compound & symmetry & case & theory & remark & frequency below which phonons contribute 50% of κ_L in 100 nm grains [cm-1] & frequency below which phonons contribute 90% of κ_L in 100 nm grains [cm-1] \\
\hline
RuOCl2 & Immm & for T = 600 K & r2SCAN+rVV10 & These force constants put the top of the spectrum at 860 cm⁻¹, where frozen waves give 912, so the fit is doubtful & 115 & 369 \\
arsenic dioxide & Pnma & for T = 300 K & r2SCAN+rVV10 & - & 69 & 297 \\
CaBe2N2 & I4/mcm & for T = 600 K & r2SCAN meta-GGA & - & 331 & 615 \\
Mg2PdO4 & Imma & for T = 600 K & r2SCAN meta-GGA & - & 120 & 290 \\
NaTa3O8 & Ibam & for T = 300 K & r2SCAN meta-GGA & - & 96 & 578 \\
CuMg2(AsO4)2 & P-1 & for T = 300 K & r2SCAN meta-GGA & - & 93 & 242 \\
Sc2VO4(AsO4) & I-4m2 & for T = 600 K & r2SCAN meta-GGA & - & 119 & 343 \\
Sr4AlRuO8 & Cmmm & for T = 600 K & r2SCAN meta-GGA & - & 85 & 393 \\
KScH2As2O8 & C2/c & for T = 300 K & r2SCAN meta-GGA & - & 86 & 351 \\
Ga2Se2S & Cc & for T = 300 K & r2SCAN meta-GGA & - & 51 & 96 \\
Ba3LaRhO6 & R-3c & at 300 K & r2SCAN meta-GGA & - & 69 & 203 \\
Mg4Te3Se & R3m & for T = 300 K & r2SCAN+rVV10 & - & 52 & 93 \\
LaMg2NbN4 & Pmn21 & at 600 K & r2SCAN meta-GGA & - & 64 & 285 \\
Ba3Fe2TiO9 & P63mc & at 300 K & r2SCAN+U & - & 67 & 258 \\
KMgBO3 & P213 & at 300 K & r2SCAN meta-GGA & - & 70 & 182 \\
Ca(HSeO3)2·H2O & P-1 & for T = 300 K & r2SCAN meta-GGA & - & 47 & 119 \\